Simulation summary

DFT (r2SCAN) gives La3GaSi3 (Imm2) a worst-axis ρ_0λ of 46.4 ×10⁻¹⁶ Ω m² and a degree of spin polarization of the current of 13 %.
DFT (r2SCAN) gives Ag5MgS4 (Immm) a formation enthalpy of -0.35 eV per atom.
r2SCAN+U shifted to the HSE06 gap gives MgMn5O7F (R3m) a static refractive index n(0) of 2.08, a high-frequency dielectric constant of 4.34, an index of refraction at 589 nm of 2.22, a long-wavelength Δn of 0.093, a birefringence value (Δn) at λ = 589 nm of 0.127 and a direct-transition absorption onset at α = 1 × 10⁴ cm⁻¹ of 2.52 eV.
r2SCAN+rVV10 predicts that ZrRu(100) on top of Ca2Ta2O7(100) (remark: this method failed a lab check: work of separation) has a work of separation W_sep of 2.31 J/m^2.